Simulation summary

Crystal & Space group & Method & Remark & Result \\
\hline
ScAgV2O7 & C2 & hybrid DFT (HSE06) & - & volume of the unit cell 304.6 Å³; number of atoms in the cell 22 \\
La4BiAsPTe & P2/m & DFT-PBEsol & - & unit cell volume (Z = 1) 244.6 Å³; volume per atom 30.58 Å³ \\
hexagonal AcAl$_3$ & P6$_3$/mmc, hexagonal & DFT (r2SCAN) & - & unit cell volume 195.1 Å³; number of atoms in the cell 8 \\
monoclinic Ge$_3$S$_4$Te$_2$ & C2/m, monoclinic & rVV10 & - & volume of the unit cell 458.5 Å³; number of atoms in the cell 18 \\
monoclinic Ca$_2$YCuS$_4$ & C2/m, monoclinic & DFT (r2SCAN) & - & volume of the conventional unit cell (Z = 4) 691.2 Å³ \\
hexagonal NiCuSn$_2$ & P$\bar{6}$m2, hexagonal & DFT-PBE & - & cell volume V 146.4 Å³; number of atoms in the cell 8 \\
monoclinic ordered Zr$_{0.5}$Ti$_{0.5}$Si$_2$ & P2/c, monoclinic & DFT-PBEsol & - & volume of the unit cell 180.9 Å³; number of atoms in the cell 12 \\
tetragonal NaCuAlF$_6$ & P4mm, tetragonal & DFT (r2SCAN) & - & cell volume (9 atoms) 111.1 Å³ \\
orthorhombic Sb$_4$S$_3$Te$_3$ & Immm, orthorhombic & DFT-PBEsol & - & volume of the conventional unit cell 541.8 Å³; number of formula units Z 2; volume per atom 27.09 Å³ \\
Hf2CS & R-3m & DFT (r2SCAN) & - & unit cell volume (hexagonal axes, Z = 3) 180.6 Å³; volume per atom 15.05 Å³ \\
hexagonal WTaCo$_6$ & P$\bar{6}$m2, hexagonal & DFT-PBEsol & doubtful & volume of the conventional unit cell (8 atoms) 90.48 Å³ \\
monoclinic Mg$_2$CdSb$_2$ & Cm, monoclinic & r²SCAN+rVV10 & - & unit-cell volume (10 atoms) 290.3 Å³ \\
WSi3O8 & C2 & DFT-PBE & - & conventional cell volume 398.0 Å³; number of atoms in the cell 24 \\
monoclinic RhOF & P2$_1$/c, monoclinic & DFT (r2SCAN) & - & unit cell volume (Z = 4) 133.3 Å³ \\
hexagonal CeNi$_6$Al$_3$ & P6/mmm, hexagonal & DFT-PBE & - & conventional cell volume 140.7 Å³; number of formula units Z 1; volume per atom 14.07 Å³ \\
pyrochlore-type PTO & - & DFT (r2SCAN) & - & unit cell volume (Z = 16) 1077 Å³ \\